alphaII-oxovanadium(V) phosphate by r2SCAN+SOC -> undoped Seebeck coefficient with scattering by density of states (900 K) 868 μV/K
MgHgSn₂P₄ (I4̄, #82) by r2SCAN+SOC (remark: The undoped crystal's own electrons and holes change the coefficient by 10 μV/K or more up to 10¹⁸ per cm³ at 900 K, and the second set's often at heavier doping and lower temperature too. Those values hang on the gap, and on giving electrons and holes the same relaxation time. r2SCAN usually makes a gap too narrow. HSE06 gives these bands a gap of 1.33 eV) -> undoped Seebeck coefficient with scattering by density of states (600 K) -800 μV/K, undoped Seebeck coefficient with scattering by density of states (900 K) -518 μV/K
B2 caesium auride by HSE06+SOC -> undoped Seebeck coefficient with scattering by density of states (600 K) 754 μV/K, undoped Seebeck coefficient with scattering by density of states (900 K) 490 μV/K
stannic selenide (SnSe₂) (R3̄m, #166) by r2SCAN+SOC (remark: The undoped crystal's own electrons and holes change the coefficient by 10 μV/K or more up to 10¹⁹ per cm³ at 600 K and up to 10²⁰ at 900 K, and the second set's often at heavier doping and lower temperature too. Those values, of which some even have their sign reversed, hang on the gap, and on giving electrons and holes the same relaxation time. r2SCAN usually makes a gap too narrow. HSE06 gives these bands a gap of 0.95 eV) -> undoped Seebeck coefficient with scattering by density of states (300 K) -974 μV/K, undoped Seebeck coefficient with scattering by density of states (600 K) -507 μV/K, undoped Seebeck coefficient with scattering by density of states (900 K) -348 μV/K
ScTaIr2Sb2 (Pmn21) by HSE06+SOC -> undoped Seebeck coefficient with scattering by density of states (600 K) -268 μV/K, undoped Seebeck coefficient with scattering by density of states (900 K) -159 μV/K
NiAs-type MgTe (P63/mmc) by HSE06+SOC -> undoped Seebeck coefficient with scattering by density of states (600 K) -871 μV/K, undoped Seebeck coefficient with scattering by density of states (900 K) -643 μV/K
WMoSe₄ (P6̄m2, #187) by HSE06+SOC -> undoped Seebeck coefficient with scattering by density of states (600 K) 440 μV/K, undoped Seebeck coefficient with scattering by density of states (900 K) 350 μV/K
HfSeS (P3m1, #156) by r2SCAN+SOC (remark: The undoped crystal's own electrons and holes change the coefficient by 10 μV/K or more up to 10¹⁸ per cm³ at 900 K, and the second set's often at heavier doping and lower temperature too. Those values hang on the gap, and on giving electrons and holes the same relaxation time. r2SCAN usually makes a gap too narrow. HSE06 gives these bands a gap of 1.28 eV) -> undoped Seebeck coefficient with scattering by density of states (600 K) 592 μV/K, undoped Seebeck coefficient with scattering by density of states (900 K) 355 μV/K